Computed values

Compound, Symmetry, System, Theory, Remark, Result
sillenite-type Bi12GaO20, -, -, r2SCAN, -, DOS at EF with SOC 0.38 per eV per atom
Cs2Li2SnO4, "P-1, No. 2", -, HSE06, -, mean atomic volume 18.4 Å³/atom
CaAu3Ga4, P4/mmm, -, r2SCAN, -, interband ε2 at 3 eV 9.9; interband ε2 at 5 eV 4.6
Na3CoO3(11-2) slab, "P-1, No. 2", "Na-terminated, with O beneath, from the bulk band edges", r2SCAN+U, -, surface electron affinity 1.67 eV
Fe3Co5, "Imm2, No. 44", -, r2SCAN, -, E_form -0.13 eV per atom
ThTe, "Pm-3m, No. 221", -, r2SCAN+rVV10, "metallic, and in good metals electrons carry most of the heat", "Pugh's ductility index (B/G) 1.58; longitudinal wave speed cL 3.99 km s⁻¹; shear wave velocity 2.34 km s⁻¹; mean acoustic wave velocity 2.59 km s⁻¹; Debye temperature 253 K; κph,min 0.52 W m⁻¹ K⁻¹"
C12H18Br4, Cc, -, r2SCAN+rVV10, -, mn* at 10° to the bc-plane normal 2.3 m₀; me* (10° from [001]) 6.0 m₀; me* along b 25 m₀
TiCo5, Cmmm, -, r2SCAN, -, magnetic moment 1.15 μB per atom
ordered Si0.125Ge0.875, "I-42m, No. 121", -, PBEsol, -, mean atomic volume 22.4 Å³/atom
NbCoIrZn, "F-43m, No. 216", -, r2SCAN, -, Drude plasma frequency 2.69 eV; rms band velocity at the Fermi level 3.49 ×10⁵ m/s; product of resistivity and mean free path 25.0 ×10⁻¹⁶ Ω m²
Ag2AuSn4, "C2/m, No. 12", -, PBEsol, -, E_form -0.07 eV per atom
AuP2O6, "C2/c, No. 15", -, r2SCAN, without LO-TO splitting, top zone-centre optical mode 1272 cm⁻¹
SnGe6C, P3m1, -, r2SCAN, -, lowest Γ-point phonon frequency excluding acoustic modes (imaginary reported as negative) 45.16 cm⁻¹
Cs2NaGdCl6, Fm-3m, -, r2SCAN+rVV10, -, DOS-weighted average of E − E_VBM over occupied Cl 3p states -0.95 eV
MgNbF6(021) slab, "C2/m, No. 12", "terminated by a half layer of F, with a half layer of Mg, F, a half layer of F and Nb beneath, from the bulk band edges", HSE06, -, surface electron affinity 4.30 eV
Ru2Ir3Zn, "P4/mmm, No. 123", -, r2SCAN, -, ⟨q_Bader⟩(Ru) 0.31 e; ⟨q_Bader⟩(Ir) -0.37 e; ⟨q_Bader⟩(Zn) 0.51 e
Lu6O3N2, "C2/m, No. 12", -, r2SCAN, -, density of states within about 0.4 eV of the Fermi energy 0.328 states/eV per atom
Sc6MgRh5, "Immm, No. 71", -, r2SCAN, -, bare conduction-electron plasma energy Ep 3.32 eV; minimum unscreened ħω_p over polarizations 3.21 eV; lowest plasmon frequency 12.35 eV; plasmonic quality factor −ε1/ε2 at 633 nm 0.29; solar absorptance of an opaque sample 41 %; visible transmittance T_vis at a film thickness of 10 nm 44 %
HfPdAu, P4/nmm, -, r2SCAN, -, interband ε2 at 0.5 eV 22; interband ε2 at 0.75 eV 13; interband ε2 at 1 eV 9.4; interband ε2 at 1.25 eV 9.8; interband ε2 at 1.5 eV 8.5; interband ε2 at 2 eV 11
Rb2KScBr6, P21/c, -, r2SCAN+rVV10, -, distance to the convex hull 12 meV/atom; atomization energy per atom 3.57 eV per atom; calculated density 3.51 g cm⁻³
Hg2BeTe3, "Cmc2_1, No. 36", "vacancy on the Te sublattice, Wyckoff site 8b, x = 0.15, y = 0.19, z = 0.39, growth conditions minimizing the defect formation energy", r2SCAN+rVV10 with HSE06 band edges, -, E_form at the VBM (q = +2) 1.03 eV; E_form at the VBM (q = +1) 1.73 eV; E_form at the VBM (q = 0) 1.22 eV; E_form at the VBM (q = -1) 2.33 eV; E_form at the VBM (q = -2) 2.96 eV; E_form at the VBM (q = -3) 4.71 eV
Ba2ZnAsN, "P2_1/m, No. 11", -, r2SCAN+rVV10, -, "rms displacement of Ba along the a axis at 298 K 0.104 Å; Ba rms displacement from equilibrium along b, ⟨u_b²⟩^(1/2), at 298 K 0.100 Å; rms thermal displacement of Ba atoms parallel to c at 298 K 0.100 Å; rms displacement of Zn along the a axis at 298 K 0.093 Å; Zn rms displacement from equilibrium along b, ⟨u_b²⟩^(1/2), at 298 K 0.101 Å; rms thermal displacement of Zn atoms parallel to c at 298 K 0.108 Å"
Zn3AsI2Cl, Pm, -, r2SCAN+rVV10 shifted to the HSE06 gap, -, theoretical optical absorption onset relative to Eg 0.30 eV; photon energy hν at the 10 per micron onset of direct absorption 3.80 eV; optical absorption coefficient for vertical transitions at a wavelength of 589 nm 0.18 per μm; ideal solar cell efficiency for a 0.5 μm thick absorber with direct absorption only 14.0 %
Al7PAs4Sb2, "R3m, No. 160", -, BEEF-vdW, -, mean atomic volume 25.1 Å³/atom